According to r²SCAN, orthorhombic titanium boride (Ti5B6) [Cmmm] has a temperature derivative of thermal pressure in the a direction at room temperature of 3.7 MPa/K, a temperature derivative of thermal pressure in the b direction at room temperature of 4.0 MPa/K and a thermal pressure slope ∂Pth/∂T along c at room temperature of 3.7 MPa/K. At the r²SCAN level, chalcopyrite ZnGeAs2 shows a temperature derivative of thermal pressure in the a direction at room temperature of 1.5 MPa/K, a temperature derivative of thermal pressure in the b direction at room temperature of 1.5 MPa/K and a thermal pressure slope ∂Pth/∂T along c at room temperature of 1.4 MPa/K. According to r²SCAN, orthorhombic Mn-Pd compound Mn3Pd5 [Cmmm] has a temperature derivative of thermal pressure in the a direction at room temperature of 5.4 MPa/K, a temperature derivative of thermal pressure in the b direction at room temperature of 6.0 MPa/K and a thermal pressure slope ∂Pth/∂T along c at room temperature of 5.7 MPa/K. At the r²SCAN level, Chevrel-phase Mo3Te4 shows a temperature derivative of thermal pressure in the a direction at room temperature of 1.1 MPa/K, a temperature derivative of thermal pressure in the b direction at room temperature of 1.1 MPa/K and a thermal pressure slope ∂Pth/∂T along c at room temperature of 0.66 MPa/K.